Calculated properties

| crystal | space group | case | functional | result |
|---|---|---|---|---|
| orthorhombic Br4Cs3Fr | Cmmm | -1.5% biaxial strain in the (010) plane | r2SCAN+D3(BJ)-ATM | lowest zone-center optical phonon frequency (negative if imaginary) 19.86 cm^-1; mean high-frequency relative permittivity 2.534; direction-averaged n(0) 1.592 |
| tetragonal AsTaY | I4/mmm | +2.25% biaxial strain in the (001) plane | PET-OMAD-S (machine-learned potential) | lowest zone-center optical phonon frequency (negative if imaginary) 108.2 cm^-1 |
| tetragonal AuBaGa3 | I4mm | - | PET-MAD-S 1.6 (machine-learned potential) | lowest zone-center optical phonon frequency (negative if imaginary) 64.98 cm^-1 |
| tetragonal CuN2P | I-42d | - | GAM | lowest zone-center optical phonon frequency (negative if imaginary) 95.08 cm^-1; mean high-frequency relative permittivity 5.856; direction-averaged n(0) 2.420; optical anisotropy Δn (ne − no) -0.026 |
| trigonal ordered GaP0.75Sb0.25 | P3m1 | - | DFT-PBEsol | lowest zone-center optical phonon frequency (negative if imaginary) 41.35 cm^-1 |
| HgTe | P3221 | +3.6% shear strain between [11-20] and [0001] | DFT-r2SCAN | lowest zone-center optical phonon frequency (negative if imaginary) 20.65 cm^-1 |
| tetragonal AuPd2V | P4/mmm | - | PET-OMAD-S (machine-learned potential) | lowest zone-center optical phonon frequency (negative if imaginary) 77.14 cm^-1 |
| Y2ZrC3 | I4/mmm | - | MACE-MPA-0 (machine-learned potential) | lowest zone-center optical phonon frequency (negative if imaginary) -64.99 cm^-1 |